| compound | space group | theory | cell volume V (Z = 2) [Å³] |
|---|---|---|---|
| Ga$_{7}$P$_{6}$Sb | Cm | GGA-PBEsol | 591.2 |